First-principles data

Calculations on C₂H₂N₄O₁₂ in P2₁/c, No. 14 with r2SCAN+rVV10 yield an electron effective mass me* at 17° from a of 5.3 m_e, an electron mass parallel to the b-axis of 11 m_e and a conduction-band effective mass at 17° from the normal to the (001) plane of 11 m_e. Calculations on Na₂PmAcTe₄ in P2/m, No. 10 with r2SCAN+rVV10 yield an effective electron mass at 3° to the a* axis of 0.64 m_e and a me* perpendicular to that axis of 0.45 m_e. With DFT-r2SCAN, we obtain for Ca₂VN₃ in C2/c, No. 15 an effective mass of electrons along the crystallographic a axis of 0.84 m_e and an electron mass parallel to the b-axis of 4.1 m_e. With r2SCAN+rVV10, we obtain for Na3NdPm2Te6 in C2/m an electron mass parallel to the b-axis of 0.39 m_e, an effective mass of electrons along the crystallographic a axis of 0.40 m_e and an electron effective mass perpendicular to the ab plane of 0.56 m_e. With r2SCAN+rVV10, we obtain for CsAgPu₂S₄ in Cmcm, No. 63 an effective mass of electrons along the crystallographic a axis of 4.1 m_e, a c-axis electron effective mass of 8.7 m_e and an electron mass parallel to the b-axis of 9.7 m_e. Calculations on CuInF5 in C2/c with DFT-r2SCAN yield an effective electron mass at 18° to the a* axis of 7.2 m_e, an electron mass parallel to the b-axis of 12 m_e and a me* at 18° from c of 28 m_e. With r2SCAN+rVV10, we obtain for Cs₄AuI₂Br in P2/m, No. 10 an electron mass 3° off the [101] direction of 0.56 m_e, an electron mass parallel to the b-axis of 0.58 m_e and an electron mass 3° off the [10−1] direction of 5.2 m_e. With r2SCAN+rVV10, we obtain for TlHgIBr₂ in P2₁/m, No. 11 an electron effective mass me* at 11° from a of 0.75 m_e, an electron mass parallel to the b-axis of 1.6 m_e and a conduction-band effective mass at 11° from the normal to the (001) plane of 3.0 m_e. With DFT-r2SCAN, we obtain for LiGd₄AuO₈ in Cmmm, No. 65 a c-axis electron effective mass of 0.96 m_e and an effective mass of electrons along the crystallographic a axis of 0.96 m_e. Calculations on Co₂PoO₃Cl₂ in P2₁/m, No. 11 with r2SCAN+U+rVV10 yield an electron mass 21° off the [101] direction of 5.5 m_e, an electron mass parallel to the b-axis of 5.5 m_e and an electron mass 4° off the [10−1] direction of 15 m_e. Calculations on C₈H₆S₂ in P2₁/c, No. 14 with r2SCAN+rVV10 yield an electron mass parallel to the b-axis of 1.2 m_e, a me* at 2° from c of 7.8 m_e and an effective electron mass at 2° to the a* axis of 27 m_e. With DFT-r2SCAN, we obtain for ScSnF₇ in P2₁, No. 4 an electron mass parallel to the b-axis of 1.0 m_e, a me* at 15° from c of 1.1 m_e and an effective electron mass at 15° to the a* axis of 1.6 m_e.